Formula	Space group	Functional	Maximum longitudinal piezoelectric modulus e [C m⁻²]	max. longitudinal piezo coefficient d [pC/N]	Largest piezoelectric shear constant d [pC/N]	Hydrostatic piezoelectric strain coefficient (magnitude) [pC/N]	Maximum longitudinal g coefficient [mV m/N]	max. coupling kt² [%]
gallium arsenate	C222_1	DFT-r2SCAN	0.17	2.4	5.7	0.0	50.5	1.2
BaSrAgBi	F-43m	r²SCAN+rVV10 and r²SCAN	0.05	1.6	2.7	0.0	4.1	0.0
NiGeS	Pca21	DFT-r2SCAN	0.16	0.8	2.4	1.1	3.1	0.0
rhombohedral cesium germanium tribromide	R3m	r²SCAN+rVV10 and r²SCAN	0.68	28.7	27.8	35.2	224	16.2